{"formula": "Nb₈RhSi₂Sb₄", "sg": "I4̄2m, no. 121", "xc": "r2SCAN", "Drude plasma frequency [eV]": 2.80, "square root of the mean-square Fermi velocity [×10⁵ m/s]": 3.20, "product of electrical resistivity ρ and carrier mean free path λ [×10⁻¹⁶ Ω m²]": 21.9, "smallest principal plasma frequency [eV]": 2.78, "largest principal value of ω_p [eV]": 2.80, "resistivity × MFP along the best axis [×10⁻¹⁶ Ω m²]": 21.8}
{"formula": "Ba₂Mg₂Ag", "sg": "C2/c, no. 15", "xc": "r2SCAN", "Drude plasma frequency [eV]": 2.16, "square root of the mean-square Fermi velocity [×10⁵ m/s]": 2.61, "product of electrical resistivity ρ and carrier mean free path λ [×10⁻¹⁶ Ω m²]": 30.8, "smallest principal plasma frequency [eV]": 1.81, "largest principal value of ω_p [eV]": 2.64, "resistivity × MFP along the best axis [×10⁻¹⁶ Ω m²]": 22.8}
{"formula": "La₂Rh₃AuSb₄", "sg": "P4̄m2, no. 115", "xc": "r2SCAN", "Drude plasma frequency [eV]": 3.81, "square root of the mean-square Fermi velocity [×10⁵ m/s]": 5.67, "product of electrical resistivity ρ and carrier mean free path λ [×10⁻¹⁶ Ω m²]": 20.3, "smallest principal plasma frequency [eV]": 2.46, "largest principal value of ω_p [eV]": 4.32, "resistivity × MFP along the best axis [×10⁻¹⁶ Ω m²]": 15.7}
{"formula": "PdSbTe", "sg": "P21/c", "xc": "r²SCAN+rVV10", "Drude plasma frequency [eV]": 3.79, "square root of the mean-square Fermi velocity [×10⁵ m/s]": 5.37, "product of electrical resistivity ρ and carrier mean free path λ [×10⁻¹⁶ Ω m²]": 19.7, "smallest principal plasma frequency [eV]": 3.14, "largest principal value of ω_p [eV]": 4.31, "resistivity × MFP along the best axis [×10⁻¹⁶ Ω m²]": 15.8}
{"formula": "Pd₁₃Au₃", "sg": "Amm2, no. 38", "xc": "r2SCAN", "Drude plasma frequency [eV]": 4.79, "square root of the mean-square Fermi velocity [×10⁵ m/s]": 3.23, "product of electrical resistivity ρ and carrier mean free path λ [×10⁻¹⁶ Ω m²]": 9.31, "smallest principal plasma frequency [eV]": 4.56, "largest principal value of ω_p [eV]": 4.99, "resistivity × MFP along the best axis [×10⁻¹⁶ Ω m²]": 8.61}
{"formula": "Ti3Ta2Al2", "sg": "R-3m", "xc": "r2SCAN", "Drude plasma frequency [eV]": 1.86, "square root of the mean-square Fermi velocity [×10⁵ m/s]": 1.58, "product of electrical resistivity ρ and carrier mean free path λ [×10⁻¹⁶ Ω m²]": 25.6, "smallest principal plasma frequency [eV]": 1.56, "largest principal value of ω_p [eV]": 1.99, "resistivity × MFP along the best axis [×10⁻¹⁶ Ω m²]": 23.5}
{"formula": "UPtSn", "sg": "P6̄2m, no. 189", "xc": "r2SCAN", "Drude plasma frequency [eV]": 1.82, "square root of the mean-square Fermi velocity [×10⁵ m/s]": 2.41, "product of electrical resistivity ρ and carrier mean free path λ [×10⁻¹⁶ Ω m²]": 37.5, "smallest principal plasma frequency [eV]": 1.77, "largest principal value of ω_p [eV]": 1.92, "resistivity × MFP along the best axis [×10⁻¹⁶ Ω m²]": 31.4}
{"formula": "Pd₃Cu₃In₂", "sg": "Pmmm, no. 47", "xc": "r2SCAN", "Drude plasma frequency [eV]": 5.65, "square root of the mean-square Fermi velocity [×10⁵ m/s]": 8.37, "product of electrical resistivity ρ and carrier mean free path λ [×10⁻¹⁶ Ω m²]": 13.7, "smallest principal plasma frequency [eV]": 4.71, "largest principal value of ω_p [eV]": 6.47, "resistivity × MFP along the best axis [×10⁻¹⁶ Ω m²]": 10.8}
{"formula": "Nb2PdSi2", "sg": "C2/m", "xc": "r2SCAN", "Drude plasma frequency [eV]": 2.19, "square root of the mean-square Fermi velocity [×10⁵ m/s]": 3.76, "product of electrical resistivity ρ and carrier mean free path λ [×10⁻¹⁶ Ω m²]": 40.9, "smallest principal plasma frequency [eV]": 1.85, "largest principal value of ω_p [eV]": 2.52, "resistivity × MFP along the best axis [×10⁻¹⁶ Ω m²]": 31.5}
{"formula": "Li₃Ba₆I₁₄", "sg": "P3, no. 143", "xc": "r²SCAN+rVV10", "Drude plasma frequency [eV]": 0.76, "square root of the mean-square Fermi velocity [×10⁵ m/s]": 2.28, "product of electrical resistivity ρ and carrier mean free path λ [×10⁻¹⁶ Ω m²]": 218, "smallest principal plasma frequency [eV]": 0.36, "largest principal value of ω_p [eV]": 1.21, "resistivity × MFP along the best axis [×10⁻¹⁶ Ω m²]": 90.9}
{"formula": "Sc₃IrGe₃", "sg": "Pnma, no. 62", "xc": "r2SCAN", "Drude plasma frequency [eV]": 1.49, "square root of the mean-square Fermi velocity [×10⁵ m/s]": 1.75, "product of electrical resistivity ρ and carrier mean free path λ [×10⁻¹⁶ Ω m²]": 46.0, "smallest principal plasma frequency [eV]": 1.29, "largest principal value of ω_p [eV]": 1.58, "resistivity × MFP along the best axis [×10⁻¹⁶ Ω m²]": 39.6}
{"formula": "BaCu₄SnP₂", "sg": "P4/mmm, no. 123", "xc": "r2SCAN", "Drude plasma frequency [eV]": 4.28, "square root of the mean-square Fermi velocity [×10⁵ m/s]": 6.12, "product of electrical resistivity ρ and carrier mean free path λ [×10⁻¹⁶ Ω m²]": 17.4, "smallest principal plasma frequency [eV]": 3.21, "largest principal value of ω_p [eV]": 4.73, "resistivity × MFP along the best axis [×10⁻¹⁶ Ω m²]": 14.9}
{"formula": "Co₈N", "sg": "Fm3̄m, no. 225", "xc": "r2SCAN", "Drude plasma frequency [eV]": 3.15, "square root of the mean-square Fermi velocity [×10⁵ m/s]": 2.16, "product of electrical resistivity ρ and carrier mean free path λ [×10⁻¹⁶ Ω m²]": 12.7, "current spin polarisation P [%]": 0.0}
{"formula": "NiRh2PtAl4", "sg": "R-3m", "xc": "r2SCAN", "Drude plasma frequency [eV]": 4.89, "square root of the mean-square Fermi velocity [×10⁵ m/s]": 4.52, "product of electrical resistivity ρ and carrier mean free path λ [×10⁻¹⁶ Ω m²]": 11.8, "smallest principal plasma frequency [eV]": 4.52, "largest principal value of ω_p [eV]": 5.07, "resistivity × MFP along the best axis [×10⁻¹⁶ Ω m²]": 11.1}
{"formula": "Ca2Ni3RuP4", "sg": "P-4m2", "xc": "r2SCAN", "Drude plasma frequency [eV]": 3.18, "square root of the mean-square Fermi velocity [×10⁵ m/s]": 3.09, "product of electrical resistivity ρ and carrier mean free path λ [×10⁻¹⁶ Ω m²]": 17.9, "smallest principal plasma frequency [eV]": 1.63, "largest principal value of ω_p [eV]": 3.72, "resistivity × MFP along the best axis [×10⁻¹⁶ Ω m²]": 13.3}
{"formula": "ZrCoIn₅", "sg": "P4/mmm, no. 123", "xc": "r2SCAN", "Drude plasma frequency [eV]": 4.38, "square root of the mean-square Fermi velocity [×10⁵ m/s]": 6.20, "product of electrical resistivity ρ and carrier mean free path λ [×10⁻¹⁶ Ω m²]": 17.1, "smallest principal plasma frequency [eV]": 3.21, "largest principal value of ω_p [eV]": 4.87, "resistivity × MFP along the best axis [×10⁻¹⁶ Ω m²]": 14.4}
{"formula": "La₂Pt₃Ga₅", "sg": "Ibam, no. 72", "xc": "r2SCAN", "Drude plasma frequency [eV]": 2.61, "square root of the mean-square Fermi velocity [×10⁵ m/s]": 3.12, "product of electrical resistivity ρ and carrier mean free path λ [×10⁻¹⁶ Ω m²]": 25.3, "smallest principal plasma frequency [eV]": 2.33, "largest principal value of ω_p [eV]": 3.07, "resistivity × MFP along the best axis [×10⁻¹⁶ Ω m²]": 19.1}
{"formula": "La₅RuPt₂", "sg": "C2/m, no. 12", "xc": "r2SCAN", "Drude plasma frequency [eV]": 2.70, "square root of the mean-square Fermi velocity [×10⁵ m/s]": 3.47, "product of electrical resistivity ρ and carrier mean free path λ [×10⁻¹⁶ Ω m²]": 25.5, "smallest principal plasma frequency [eV]": 2.47, "largest principal value of ω_p [eV]": 2.96, "resistivity × MFP along the best axis [×10⁻¹⁶ Ω m²]": 21.2}
{"formula": "Ba₆RhTe₂I₃", "sg": "C2/m, no. 12", "xc": "r²SCAN+rVV10", "Drude plasma frequency [eV]": 1.08, "square root of the mean-square Fermi velocity [×10⁵ m/s]": 1.70, "product of electrical resistivity ρ and carrier mean free path λ [×10⁻¹⁶ Ω m²]": 76.7, "smallest principal plasma frequency [eV]": 0.91, "largest principal value of ω_p [eV]": 1.17, "resistivity × MFP along the best axis [×10⁻¹⁶ Ω m²]": 61.3}
{"formula": "CaYCu₂", "sg": "Fm3̄m, no. 225", "xc": "r2SCAN", "Drude plasma frequency [eV]": 5.55, "square root of the mean-square Fermi velocity [×10⁵ m/s]": 5.71, "product of electrical resistivity ρ and carrier mean free path λ [×10⁻¹⁶ Ω m²]": 9.65}
{"formula": "La₂YRh₂", "sg": "P4/mbm, no. 127", "xc": "r2SCAN", "Drude plasma frequency [eV]": 2.63, "square root of the mean-square Fermi velocity [×10⁵ m/s]": 2.71, "product of electrical resistivity ρ and carrier mean free path λ [×10⁻¹⁶ Ω m²]": 21.2, "smallest principal plasma frequency [eV]": 2.50, "largest principal value of ω_p [eV]": 2.69, "resistivity × MFP along the best axis [×10⁻¹⁶ Ω m²]": 20.4}
{"formula": "YVFe₂", "sg": "P4/mmm, no. 123", "xc": "r2SCAN", "Drude plasma frequency [eV]": 3.81, "square root of the mean-square Fermi velocity [×10⁵ m/s]": 2.61, "product of electrical resistivity ρ and carrier mean free path λ [×10⁻¹⁶ Ω m²]": 10.6, "smallest principal plasma frequency [eV]": 2.88, "largest principal value of ω_p [eV]": 4.20, "resistivity × MFP along the best axis [×10⁻¹⁶ Ω m²]": 9.17}
{"formula": "Ni₂PtCu₅", "sg": "I4/mmm, no. 139", "xc": "r2SCAN", "Drude plasma frequency [eV]": 4.60, "square root of the mean-square Fermi velocity [×10⁵ m/s]": 4.45, "product of electrical resistivity ρ and carrier mean free path λ [×10⁻¹⁶ Ω m²]": 12.0, "smallest principal plasma frequency [eV]": 4.25, "largest principal value of ω_p [eV]": 4.76, "resistivity × MFP along the best axis [×10⁻¹⁶ Ω m²]": 11.0}
{"formula": "Nb₂NiGe₂", "sg": "C2/m, no. 12", "xc": "r2SCAN", "Drude plasma frequency [eV]": 2.15, "square root of the mean-square Fermi velocity [×10⁵ m/s]": 3.75, "product of electrical resistivity ρ and carrier mean free path λ [×10⁻¹⁶ Ω m²]": 42.0, "smallest principal plasma frequency [eV]": 2.08, "largest principal value of ω_p [eV]": 2.26, "resistivity × MFP along the best axis [×10⁻¹⁶ Ω m²]": 39.1}
{"formula": "AgZn", "sg": "Cmcm", "xc": "r2SCAN", "Drude plasma frequency [eV]": 8.55, "square root of the mean-square Fermi velocity [×10⁵ m/s]": 13.4, "product of electrical resistivity ρ and carrier mean free path λ [×10⁻¹⁶ Ω m²]": 9.33, "smallest principal plasma frequency [eV]": 7.79, "largest principal value of ω_p [eV]": 9.12, "resistivity × MFP along the best axis [×10⁻¹⁶ Ω m²]": 8.52}
{"formula": "Sr₂Cu₂In₃", "sg": "C2/m, no. 12", "xc": "r2SCAN", "Drude plasma frequency [eV]": 4.33, "square root of the mean-square Fermi velocity [×10⁵ m/s]": 6.40, "product of electrical resistivity ρ and carrier mean free path λ [×10⁻¹⁶ Ω m²]": 18.9, "smallest principal plasma frequency [eV]": 3.49, "largest principal value of ω_p [eV]": 4.84, "resistivity × MFP along the best axis [×10⁻¹⁶ Ω m²]": 15.9}
{"formula": "VRh₂Pt₄", "sg": "C2/m, no. 12", "xc": "r2SCAN", "Drude plasma frequency [eV]": 4.19, "square root of the mean-square Fermi velocity [×10⁵ m/s]": 3.16, "product of electrical resistivity ρ and carrier mean free path λ [×10⁻¹⁶ Ω m²]": 9.72, "smallest principal plasma frequency [eV]": 3.73, "largest principal value of ω_p [eV]": 4.56, "resistivity × MFP along the best axis [×10⁻¹⁶ Ω m²]": 8.46}
{"formula": "YAg₂Zn₄", "sg": "I4/mmm, no. 139", "xc": "r2SCAN", "Drude plasma frequency [eV]": 5.16, "square root of the mean-square Fermi velocity [×10⁵ m/s]": 7.49, "product of electrical resistivity ρ and carrier mean free path λ [×10⁻¹⁶ Ω m²]": 14.4, "smallest principal plasma frequency [eV]": 4.93, "largest principal value of ω_p [eV]": 5.59, "resistivity × MFP along the best axis [×10⁻¹⁶ Ω m²]": 12.1}
{"formula": "Zr₃CoB₇", "sg": "Cmcm, no. 63", "xc": "r2SCAN", "Drude plasma frequency [eV]": 3.14, "square root of the mean-square Fermi velocity [×10⁵ m/s]": 3.65, "product of electrical resistivity ρ and carrier mean free path λ [×10⁻¹⁶ Ω m²]": 19.4, "smallest principal plasma frequency [eV]": 2.87, "largest principal value of ω_p [eV]": 3.49, "resistivity × MFP along the best axis [×10⁻¹⁶ Ω m²]": 16.3}
{"formula": "YRuAl", "sg": "Pbcm", "xc": "r2SCAN", "Drude plasma frequency [eV]": 2.72, "square root of the mean-square Fermi velocity [×10⁵ m/s]": 2.93, "product of electrical resistivity ρ and carrier mean free path λ [×10⁻¹⁶ Ω m²]": 20.8, "smallest principal plasma frequency [eV]": 2.24, "largest principal value of ω_p [eV]": 3.16, "resistivity × MFP along the best axis [×10⁻¹⁶ Ω m²]": 16.6}
{"formula": "Ba₂Pd₃Si₅", "sg": "Ibam, no. 72", "xc": "r2SCAN", "Drude plasma frequency [eV]": 2.97, "square root of the mean-square Fermi velocity [×10⁵ m/s]": 4.08, "product of electrical resistivity ρ and carrier mean free path λ [×10⁻¹⁶ Ω m²]": 24.8, "smallest principal plasma frequency [eV]": 2.82, "largest principal value of ω_p [eV]": 3.16, "resistivity × MFP along the best axis [×10⁻¹⁶ Ω m²]": 21.8}
{"formula": "PdAg₂Au₂", "sg": "P1̄, no. 2", "xc": "r2SCAN", "Drude plasma frequency [eV]": 6.16, "square root of the mean-square Fermi velocity [×10⁵ m/s]": 9.54, "product of electrical resistivity ρ and carrier mean free path λ [×10⁻¹⁶ Ω m²]": 12.9, "smallest principal plasma frequency [eV]": 5.65, "largest principal value of ω_p [eV]": 6.41, "resistivity × MFP along the best axis [×10⁻¹⁶ Ω m²]": 12.1}